First-principles data

- VSnTiSe6 (P3m1): rev-vdW-DF2 unit cell volume 203.7 Å³, number of formula units Z 1
- BiVC2 (R3m): r2SCAN+rVV10 volume of the conventional unit cell (hexagonal axes, 12 atoms) 206.5 Å³, volume per atom 17.21 Å³
- FeOCl (Pmmn): r2SCAN+U+rVV10 unit cell volume (6 atoms) 98.46 Å³
- Rb3AuO2 (R-3c): MACE-MPA-0+D3(BJ) (machine-learned potential) unit-cell volume (hexagonal axes, Z = 6) 899.0 Å³, volume per atom 24.97 Å³
- Cs2TiW3O12 (Cm): DFT-HSE06 conventional cell volume 544.7 Å³, number of atoms in the cell 36
- CaCrO4 (I41/amd): DFT (LDA) cell volume V (24 atoms) 308.9 Å³
- BaSrPb2O6 (P4/mmm): DFT-PBEsol unit-cell volume 154.4 Å³, number of formula units Z 1
- Mn2Co4SbAs (P4/mmm): DFT-r2SCAN volume of the conventional unit cell 100.5 Å³, number of formula units Z 1, volume per atom 12.56 Å³
- Au2Pd (I4/mmm): MACE-MPA-0 (machine-learned potential) cell volume V 103.8 Å³, number of atoms in the cell 6
- CaTlSbBr2Cl4 (C2): DFT-PBEsol unit cell volume 594.1 Å³, number of formula units Z 2
- Na4Sb3Br3 (Cm): DFT-PBE cell volume V (20 atoms) 655.1 Å³, volume per atom 32.75 Å³
- Pu2InSi (P4/mmm): DFT-PBEsol (remark: not the ground state) conventional cell volume (Z = 1) 87.13 Å³
- HfSiO4 (Cmmm): DFT (LDA) cell volume (12 atoms) 118.9 Å³
- Zn6HgS6Se (R3m): WC unit-cell volume (hexagonal axes) 876.9 Å³, number of atoms in the cell 42, volume per atom 20.88 Å³
- Ba7Pb(O2)8 (I4mm): PBE0 unit-cell volume 792.0 Å³, number of formula units Z 2
- ordered AlAs0.5Sb0.5 (P-4m2): rSCAN cell volume V (4 atoms) 104.1 Å³, volume per atom 26.02 Å³
- Ag2CdGeTeSe3 (Cm): DFT-r2SCAN unit-cell volume 444.4 Å³, number of formula units Z 2
- HfBi (Pnma): DFT-r2SCAN conventional cell volume (8 atoms) 207.2 Å³
- Au2InBS4 (I-4): DFT-r2SCAN unit cell volume 317.0 Å³, number of formula units Z 2, volume per atom 19.81 Å³
- Hg2SnSTeSe (Cmcm): PET-OMat-S (machine-learned potential) volume of the conventional unit cell 633.1 Å³, number of atoms in the cell 24
- MgHgAs2O7 (C2): DFT-PBEsol volume of the conventional unit cell 564.9 Å³, number of atoms in the cell 44, volume per atom 12.84 Å³
- Ra2LaReO6 (Fm-3m): DFT-HSE06 cell volume 651.2 Å³, number of atoms in the cell 40
- Ca2Ta2O7 (C2/m): DFT-PBEsol conventional cell volume (Z = 2) 349.5 Å³
- Sr3HfTi2O9 (P-3m1): DFT-PBE cell volume (Z = 1) 193.0 Å³
- BaMnPBi (I4/mmm): SevenNet-0 (machine-learned potential) cell volume V 444.6 Å³, number of formula units Z 4
- CaThGe3 (Cmcm): DFT-r2SCAN unit cell volume (20 atoms) 468.4 Å³, volume per atom 23.42 Å³
- GaN (P42/mnm): DFT-PBEsol volume of the unit cell (Z = 4) 95.34 Å³
- PtS (P42/mmc): optB86b-vdW conventional cell volume 74.90 Å³, number of atoms in the cell 4, volume per atom 18.73 Å³
- D03 Fe3Al: r2SCAN+D3 unit cell volume 190.7 Å³, number of formula units Z 4, volume per atom 11.92 Å³
- Cr4SnTe8 (R-3m): r2SCAN+rVV10 unit-cell volume (hexagonal axes) 1120 Å³, number of atoms in the cell 39
- TiRhCu2 (I4/mmm): DFT-r2SCAN unit cell volume 104.2 Å³, number of atoms in the cell 8, volume per atom 13.02 Å³
- CaZnSi2N4 (I-4): PET-OMAD-S+D3(BJ) (machine-learned potential) unit-cell volume (Z = 2) 174.5 Å³